First-principles data

According to r2SCAN, Cu2AuPS4 [I-42m] has a distance to the next valence band of 0.08 eV.
At the r2SCAN level, FrAlH4 [I4_1/amd] shows a distance to the next valence band of 0.00 eV.
According to r2SCAN, K3Rh(C2O4)2Cl2·4H2O [C2/m] has a distance to the next valence band of 0.01 eV.
At the r2SCAN level, delafossite AgInO2 shows a distance to the next valence band of 0.56 eV.
At the r2SCAN+rVV10 level, HgCdAt4 [P-4m2] shows a distance to the next valence band of 0.00 eV.
At the r2SCAN level, KAcO2 [R-3m] shows a distance to the next valence band of 0.03 eV.
According to r2SCAN+rVV10, Cs3La2DyTe6 [C2/m] has a distance to the next valence band of 0.00 eV.
At the r2SCAN+rVV10 level, HgZnBr4 [I4_1/a] shows a distance to the next valence band of 0.00 eV.
According to r2SCAN, NbMnCoAl [F-43m] has a distance to the next valence band of 0.00 eV.
At the r2SCAN+rVV10 level, Ca2BiF [P2_1/c] shows a distance to the next valence band of 0.06 eV.
At the r2SCAN level, Ba2AuInO4 [P4/mmm] shows a distance to the next valence band of 0.04 eV.
According to r2SCAN, PtAgTlH6 [P312] has a distance to the next valence band of 0.28 eV.
At the r2SCAN level, LuAg2ScO4 [P-3m1] shows a distance to the next valence band of 0.00 eV.
According to r2SCAN, HgZnS2 [Cm] has a distance to the next valence band of 0.02 eV.
At the r2SCAN+rVV10 level, CsAu2AsS4 [I222] shows a distance to the next valence band of 0.44 eV.
At the r2SCAN level, CaMgGe2O6 [C2/c] shows a distance to the next valence band of 0.10 eV.
According to r2SCAN+rVV10, MoTeSe [P-6m2] has a distance to the next valence band of 0.53 eV.
According to r2SCAN, BaTiOF4 [Pbcm] has a distance to the next valence band of 0.00 eV.
At the r2SCAN level, Ag2TiTeO6 [R3] shows a distance to the next valence band of 0.00 eV.
At the r2SCAN+rVV10 level, C16H14N2O10 [P-1] shows a distance to the next valence band of 0.44 eV.
According to r2SCAN, BaPt(AsO4)2 [P-3] has a distance to the next valence band of 0.15 eV.
At the r2SCAN level, Bi3O4At [P4/mmm] shows a distance to the next valence band of 0.52 eV.
According to r2SCAN, Fr2PdF4 [P4/mmm] has a distance to the next valence band of 0.07 eV.
According to r2SCAN+rVV10, KLi2BiCl6 [R-3] has a distance to the next valence band of 0.66 eV.
According to r2SCAN+rVV10, Na2LiIBr6 [P1] has a distance to the next valence band of 0.22 eV.
According to r2SCAN+rVV10, RbSrHgBi [F-43m] has a distance to the next valence band of 0.37 eV.
According to r2SCAN+rVV10, C11H13Cl2N3O8 [P2_1] has a distance to the next valence band of 0.00 eV.
At the r2SCAN+rVV10 level, Ba2SnS4 [P2_1/c] shows a distance to the next valence band of 0.00 eV.
According to r2SCAN, SrF2 [Pnma] has a distance to the next valence band of 0.00 eV.
According to r2SCAN+rVV10, Li3Tl3HgBr8 [R-3m] has a distance to the next valence band of 0.47 eV.
At the r2SCAN+rVV10 level, TlBaBr3 [Cmcm] shows a distance to the next valence band of 0.09 eV.
At the r2SCAN level, CuIn5S8 [C2] shows a distance to the next valence band of 0.00 eV.